tetragonal silver indium telluride (AgInTe2) (I-42d), In 3d photoelectron line, reference: indium, in space group 139; DFT (r2SCAN); BE relative to the VBM: 444.48 eV; core-electron binding energy shift (ΔCEBE): 0.58 eV; initial-state term of the binding energy shift ΔE_B: 0.03 eV; final-state screening contribution to the chemical shift: 0.55 eV
trirutile iron tellurate, O 1s photoelectron line; r2SCAN+U; BE relative to the VBM: 528.45 eV
GeSi3O8 (P3221), Si 2p3/2 core level; hybrid DFT (HSE06); BE relative to the VBM: 98.67 eV
beta-silicon triboride, Si 2p3/2 photoelectron line; hybrid DFT (HSE06); BE relative to the VBM: 98.13 eV
triclinic Ba3Si2B6O16 (P-1), O 1s photoelectron line; hybrid DFT (HSE06); BE relative to the VBM: 527.97 eV
3R-copper aluminum oxide, O 1s photoelectron line; hybrid DFT (HSE06); BE relative to the VBM: 529.17 eV